Simulation summary

Task: estimate the r²SCAN+rVV10 result for 1T-TiTe2 (P-3m1).
Answer: electrons per atom (filled shells, Ti 3d) 2.8, band centre from the Fermi level (filled shells, Ti 3d) -2.39 eV, electrons per atom (filled shells, Te 5s) 1.8, band centre from the Fermi level (filled shells, Te 5s) -11.24 eV, electrons per atom (filled shells, Te 5p) 4.4 and band centre from the Fermi level (filled shells, Te 5p) -2.85 eV